At the hybrid DFT (HSE06) level, Cs₄PtAu₂ (space group I-42d) shows a calculated minimum direct band gap of 2.10 eV.

At the DFT (r2SCAN) level, MgZrIr₂ (space group P4/mmm) shows a ΔE_f of -0.80 eV/atom.

At the PET-OMat-S (machine-learned potential) level, IrCuAl2 (space group P4/mmm) (remark: without LO-TO splitting) shows a highest-frequency Γ mode without LO–TO splitting of 330 cm-1.

At the hybrid DFT (HSE06) level, BaFe2O4 (space group P6322) shows a calculated minimum direct band gap of 4.82 eV.

At the rSCAN level, ScInN₂ (space group R3m) shows a m_e* of 0.22 m0.

At the DFT (r2SCAN) level, LiRuP₃ (space group P6₃/mmc) shows a D_calc of 4.27 g/cc, a decomposition energy (negative if stable) of 283 meV/atom and a cohesive energy of the solid of 4.00 eV/atom.

According to r2SCAN, harmonic, Sr₂Pb (space group P6₃/mmc) has a lowest zone-centre optical mode frequency calculated with r2SCAN (negative if imaginary) of 40 cm-1, a highest Γ-point phonon frequency without LO-TO splitting (r2SCAN) of 139 cm-1, a min. cell-doubling phonon freq. (r2SCAN, imaginary as negative) of -38 cm-1, a r2SCAN imaginary soft-mode frequency (most negative value, 0 if none) of -38 cm-1 and a maximum phonon frequency (r2SCAN) of 154 cm-1.

At the DFT (LDA) level, Janus SnSSe (space group P3m1) shows a wavenumber of the lowest-lying optical phonon at the Brillouin zone centre (negative if imaginary) of 152.8 cm-1.

According to DFT (r2SCAN), CaRh₆Si₄ (space group P-6m2) has a D_calc of 8.08 g/cc, a decomposition energy (negative if stable) of -22 meV/atom, a cohesive energy of the solid of 5.81 eV/atom and a density of states at the Fermi energy of 0.32 per eV per atom.

At the DFT (r2SCAN) level, CuInS₂ (space group Pna2₁) shows a D_calc of 4.75 g/cc, a decomposition energy (negative if stable) of -39 meV/atom and a cohesive energy of the solid of 3.68 eV/atom. In the lab, CuInS2 (chalcopyrite, I-42d) shows a density of 4.75 g/cm³.

According to DFT-PBEsol, CdHgTe₂ (space group P3m1) (remark: without LO-TO splitting) has a highest-frequency Γ mode without LO–TO splitting of 144 cm-1.

According to DFT (LDA), Li₃Ir (space group Fm-3m) has a volume of 12.2 Å³ per atom.